r2SCAN gives YRhPtZn in F-43m, No. 216 an absorption of a small sphere in water (400 to 700 nm) of 22 μm²/μm³ and an absorption of a small sphere in water (700 to 1350 nm) of 5.5 μm²/μm³. r2SCAN gives Ca2Zn3In5 in Ibam, No. 72 a colour CIELAB (L*) of 82, a colour CIELAB (a*) of 4, a colour CIELAB (b*) of -5 and a colour CIELAB (C*) of 6.